{"compound": "SrAuSbTe3", "space_group": "P21/m", "method": "r²SCAN+rVV10", "C11 [GPa]": 41.8, "C12 [GPa]": 26.3, "C13 [GPa]": 32.8, "C22 [GPa]": 78.4, "C23 [GPa]": 25.9, "C33 [GPa]": 57.7}
{"compound": "Cu4MgY", "space_group": "F-43m, No. 216", "method": "r2SCAN", "V/N [Å³ per atom]": 15.3}